Calculated properties

(010) Ca5 O24 Tc6 surface in C2; r2SCAN (remark: on the first side of (010), next to Ca and O); dissociative adsorption barrier of gas-phase H2 (r2SCAN): 1.24 eV; ΔE‡_diss(H2*, r²SCAN): 1.33 eV; TS energy for H2 bond scission calculated with the r2SCAN meta-GGA: 1.24 eV